Calculated properties

crystal, space group, system, theory, remark, highest zone-center phonon frequency [cm⁻¹]
Mg4RhPd2Au, R-3m, -1% uniaxial strain along [0001], r2SCAN, without LO-TO splitting, 307